First-principles data

## Ga7P4Sb3 (R3m)
PET-OMat-S (machine-learned potential) results
remark: without LO-TO splitting
maximum zone-center phonon frequency (no LO-TO splitting): 346 cm⁻¹

## ScGaSb2 (P2/m)
r2SCAN+rVV10 results
heat of formation: -0.46 eV/atom

## Y$_2$Fe$_2$Ge$_2$C (C2/m)
r²SCAN results
remark: metallic, and in good metals electrons carry most of the heat
K/G: 1.80
P-wave velocity V$_P$: 5.33 km/s
shear wave velocity: 3.01 km/s
mean sound velocity v$_m$: 3.35 km/s
θ$_D$: 391 K
κ$_L$,min: 0.97 W/(m·K)

## BaIrO3 (C2/c)
r²SCAN results
centroid of the phonon DOS: 279 cm⁻¹
θ$_D$ (from mean phonon frequency): 535 K
maximum phonon gap width Δω$_{max}$: 38 cm⁻¹
ZPVE: 51.9 meV per atom
specific heat c$_v$ at 298 K: 0.275 J/(g K)
experimental value: BaIrO3 (3C): Debye temperature = 335 K (calorimetric, low-temperature specific heat)